Compound	Space group	System	Theory	Remark	Result
rhombohedral Rh₂La₃	R3̄c	-	r2SCAN	metallic, and in good metals electrons carry most of the heat	K/μ 2.99; longitudinal speed of sound 3.21 km s⁻¹; vt 1.54 km s⁻¹; Debye-averaged speed of sound 1.73 km s⁻¹; Debye characteristic temperature 167 K; κ_min 0.37 W m-1 K-1
tetragonal Zn₃PdSc₄	P4/mmm	-	revTPSS	-	density ρ 5.57 g/cm³; total density of states (TDOS) at EF 0.80 per eV per atom
α-quartz GeO₂	P3₁21	O-site vacancy neighboring N incorporated on the O sublattice (VO–NO)	HSE06	N_O–v_O(+2) has rearranged away from the named sites; a lower state of N_O–v_O(+2) may be missing; the host may rearrange around N_O(+2)	complex binding energy (positive = bound) for Fermi level at the host's own trapped hole's level -1.95 eV
triple perovskite Nb₂CoBa₃O₉	-	temperature: 300 K	r2SCAN+U	-	a-axis phonon thermal conductivity κph 5.0 W m-1 K-1; LTC along the b-axis 5.0 W m-1 K-1; κ_lat (c axis) 4.2 W m-1 K-1
cubic Cr₄AlS₈	F4̄3m	-	r2SCAN	-	Vzz at the Al nucleus 0.00 ×10²¹ V/m²; Vzz at the Cr nucleus -0.31 ×10²¹ V/m²; asymmetry parameter η of the Cr EFG tensor 0.00; absolute value of the nuclear quadrupole coupling constant of chromium 1.14 MHz; highest NQR transition frequency for Cr 0.569 MHz
tetragonal ZnCuYLa	P4mm	-	N12	-	softest optical mode frequency at q = 0 (negative if unstable) 96.09 cm^-1
ScₓMg₁₋ₓB₂ (x = 0.25)	P6/mmm	substitutionally disordered alloy	r2SCAN	-	volume per atom 10 Å^3/atom
triclinic GaLu₅S₉	P1̄	-	r2SCAN	-	me* at 16° from a 0.37 m₀; electron effective mass me* (3° off the b-axis) 0.61 m₀; electron effective mass along a direction 7° from the reciprocal axis c* 1.4 m₀
amorphous Si58Al32B10 oxide	-	-	r2SCAN+rVV10	a learned potential made the glass; this method failed its lab check; its conductivities tend to be low	thermal conductivity at 300 K from Allen-Feldman theory 0.930 W m-1 K-1; thermal diffusivity α at 300 K 0.515 mm²/s
cubic IrSbTe	P2₁3	-	r2SCAN	-	powder d_eff 28.2 pm/V; max. d_SHG (all polarizations parallel) 38.5 pm/V; index of refraction (n) 4.221; Miller coefficient 0.006 pm/V
orthorhombic Mg₂CaS₃	Immm	(010) face, film thickness 13.5 Å	LDA	-	CBM depth below vacuum 2.5 eV
Ba5SrLa2Sn8	I4/mmm	-	r2SCAN+SOC	-	theoretical energy band gap 0.0 eV
AgInS2	Pna21	self-trapped electron	r2SCAN	no self-trapped carrier was found	self-trapping energy 0.00 eV
rhombohedral InSc₂BN₄	R3m	-	r2SCAN	without LO-TO splitting	highest phonon wavenumber at q = 0 (without LO–TO splitting) 739 cm^-1
LuCo3Cr4O12	Im-3	(211) surface	r2SCAN	may be polar	surface energy per unit area 1.6 J/m2
tetragonal MgPb₄S₅	I4	-	r2SCAN	-	ΔEf -0.8 eV/atom
CdZn4Se2Te3	C2/m	at 1.5 GPa	r2SCAN	-	theoretical energy band gap 0.0 eV
tetragonal Zn₂Co₄La₆LiNaB₄	P4mm	-	r2SCAN+rVV10	-	density ρ 5.69 g/cm³; decomposition energy ΔEd (compound minus competing phases) 28 meV per atom; cohesive energy 4.55 eV/atom; total density of states (TDOS) at EF 0.59 per eV per atom
orthorhombic Ag₃PO₄	Pmn2₁	-	r2SCAN	-	vib. free energy (50 K) 62 meV per atom; vib. free energy (100 K) 57 meV per atom; vib. free energy (200 K) 39 meV per atom; vib. free energy (298 K) 12 meV per atom; vib. free energy (600 K) -106 meV per atom; vib. free energy (1000 K) -318 meV per atom
hexagonal Al₃Cu₂PdSc₃	P6̄2m	-	r2SCAN	-	unscreened free-electron (Drude) plasma energy 4.02 eV; lowest bare plasma energy over all polarisations 3.03 eV; lowest-energy plasmon 14.52 eV; −ε′/ε″ (633 nm) 0.14; solar absorptance αs (opaque) 42 %; visible light transmittance of a 10 nm film 24 %
rhombohedral RhAl₃O₆	R3	(0001) face	r2SCAN	-	surface energy per unit area 1.8 J/m2
triclinic AlGa₃Cu₄Se₈	P1	-	r2SCAN	-	largest electro-optic tensor element rij 3.48 pm/V; max. electro-optic FOM (n³r) 90.3 pm/V; largest n³r divided by the dielectric constant along the field 8.22 pm/V
monoclinic K₆Cl₅F	C2/m	-	r2SCAN+rVV10	-	distance to the convex hull 30 meV per atom; cohesive energy 3.45 eV/atom; density ρ 2.11 g/cm³
monoclinic Mo₂WC₃	Cm	-	PBEsol	-	softest optical mode frequency at q = 0 (negative if unstable) 213.8 cm^-1; e-ph coupling constant 0.172; electron mean free path (EMFP) at 300 K 22.79 nm